Calculations on Pt2PdIn (P4/mmm) with PBEsol with spin–orbit coupling yield a plasma energy of 4.0 eV, a root mean square Fermi speed of 0.36 ×10⁶ m/s, a states of both spins at Fermi level of 0.78 per eV per atom, an electron phonon coupling lambda of 0.32, a transport electron phonon coupling of 0.34 and a phonon energy below which half of the transport coupling lies of 11 meV.
With r²SCAN, we obtain for Ta2Co (I4/mcm, no. 140) a plasma energy of 3.7 eV, a root mean square Fermi speed of 0.33 ×10⁶ m/s, a coupling weighted logarithmic mean phonon energy of 15 meV, a coupling weighted root mean square phonon energy of 18 meV, a lambda times mean square phonon energy of 170 meV² and a phonon energy below which half of lambda lies of 14 meV.
Calculations on Ta3Ga2 (P4/mbm, no. 127) with r²SCAN yield a plasma energy (a) of 3.2 eV and a plasma energy (c) of 5.0 eV.
With r²SCAN, we obtain for LiNb2O5 (Cmcm) a plasma energy of 1.9 eV, a root mean square Fermi speed of 0.35 ×10⁶ m/s, a states of both spins at Fermi level of 0.14 per eV per atom, an electron phonon coupling lambda of 0.24, a transport electron phonon coupling of 0.29 and a phonon energy below which half of the transport coupling lies of 37 meV.
Calculations on Nb2Sn (I4/mmm) with r²SCAN yield a plasma energy of 4.0 eV, a root mean square Fermi speed of 0.52 ×10⁶ m/s, a coupling weighted logarithmic mean phonon energy of 19 meV, a coupling weighted root mean square phonon energy of 21 meV, a lambda times mean square phonon energy of 130 meV² and a phonon energy below which half of lambda lies of 21 meV.